InAlAsBi in P222_1
functional: PET-MAD-S 1.6 (machine-learned potential)
volume of the unit cell: 240.2 Å³
number of atoms in the cell: 8
volume per atom: 30.02 Å³

Pt5NiZn4 in P4/mmm
functional: DFT (PBEsol)
volume of the unit cell: 137.5 Å³
number of atoms in the cell: 10

Na2TaNbO6 in R-3
functional: DFT-LDA
volume of the unit cell (hexagonal axes, 30 atoms): 345.3 Å³

MnGe2 in I4/mcm
functional: DFT (PBE)
volume of the unit cell: 177.6 Å³
number of atoms in the cell: 12

iron(II) diphosphate in P-1
functional: r2SCAN+U
volume of the unit cell: 123.3 Å³
number of atoms in the cell: 11

NdMnCuGe2 in P4_2/mmc
functional: DFT (r2SCAN)
volume of the unit cell: 182.7 Å³
number of atoms in the cell: 10

LaLuTa2N4O2 in Fmm2
functional: hybrid DFT (HSE06)
volume of the unit cell: 500.9 Å³
number of formula units Z: 4

Ga2V3O8 in C2/c
functional: r2SCAN+U
volume of the unit cell: 560.0 Å³
number of formula units Z: 4

LaVO4 in P21/c
functional: DFT (r2SCAN)
volume of the unit cell: 334.3 Å³
number of formula units Z: 4
volume per atom: 13.93 Å³

CsRbC2O2 in Cmcm
functional: DFT (PBEsol)
volume of the unit cell: 470.3 Å³
number of atoms in the cell: 24

NaZr2S3 in P-3m1
functional: DFT (r2SCAN)
volume of the unit cell: 115.7 Å³
number of formula units Z: 1

YAg16In15Se16S16 in C2
functional: HSEsol
volume of the unit cell (128 atoms): 3273 Å³

Hf2Zr2TiN5 in Immm
functional: PET-OMat-S (machine-learned potential)
volume of the unit cell: 230.2 Å³
number of formula units Z: 2

NdNi2Si2 in I4/mmm
functional: DFT (PBEsol)
volume of the unit cell (Z = 2): 153.0 Å³

Ti2CF2 in R-3m
functional: r2SCAN+rVV10
volume of the unit cell (hexagonal axes): 165.8 Å³
number of formula units Z: 3

Hg3HfSe2Cl6 in P21/c
functional: r2SCAN+rVV10
volume of the unit cell (Z = 2): 643.2 Å³